{"formula": "BaIrF6", "sg": "R-3", "xc": "r2SCAN", "onset of opposite-spin states below the top of the valence band [eV]": 0.29, "spin splitting between the conduction band edges [eV]": 2.73}
{"formula": "KHg2PdBr8", "sg": "P-1", "xc": "r2SCAN+rVV10", "paramagnetic Curie temperature θp [K]": -42}
{"formula": "U4RhGa12", "sg": "Im-3m", "xc": "r2SCAN", "enthalpy of formation [eV atom⁻¹]": -0.50}
{"formula": "Ba2LaNbO6", "sg": "R-3", "xc": "r2SCAN", "mean on-site force constant Φii of Ba [N/m]": 86, "mean on-site force constant Φii of La [N/m]": 209, "mean on-site force constant Φii of Nb [N/m]": 392, "mean on-site force constant Φii of O [N/m]": 138}
{"formula": "amorphous SiC0.067N0.056 (density 2.272 g/cm³)", "xc": "r2SCAN+rVV10", "remark": "a learned potential made the glass; this method failed its lab check; its conductivities tend to be low", "Allen-Feldman thermal conductivity at 600 K [W m-1 K-1]": 0.789}
{"formula": "a-SiTiOx (Si:Ti = 89:11)", "xc": "r2SCAN+rVV10", "remark": "a learned potential made the glass", "mass density [g/cm3]": 2.39}
{"formula": "R-Nb2O5", "sg": "C2/m", "case": "W on Nb's site", "xc": "HSE06", "remark": "further charges may be stable", "emission FWHM at 300 K for hole capture in charge state 0 [eV]": 0.71}
{"formula": "Ba2CuSi2O7", "sg": "P-421m", "xc": "r2SCAN", "mean on-site force constant Φii of Ba [N/m]": 103, "mean on-site force constant Φii of Cu [N/m]": 164, "mean on-site force constant Φii of Si [N/m]": 723, "mean on-site force constant Φii of O [N/m]": 275}
{"formula": "C10H10CoN4O4", "sg": "P21/c", "xc": "r2SCAN+rVV10", "elastic constant C46 [GPa]": 1.3}
{"formula": "BaGaGe", "sg": "P-6m2", "xc": "r2SCAN", "ρλ figure of merit for basal-plane transport [10⁻¹⁶ Ω m²]": 16.36, "(ρλ)_c [10⁻¹⁶ Ω m²]": 49.20}
{"formula": "Na2LiIrO4", "sg": "P2/m", "xc": "r2SCAN", "average volume per atom [Å3/atom]": 10.6}
{"formula": "MgCdTe2", "sg": "Pmc21", "case": "conduction electrons", "xc": "r2SCAN + spin-orbit coupling", "maximum PF/τ at 300 K [×10¹⁰ W/(m K² s)]": 1.6, "maximum PF/τ at 600 K [×10¹⁰ W/(m K² s)]": 9.5, "maximum PF/τ at 900 K [×10¹⁰ W/(m K² s)]": 24}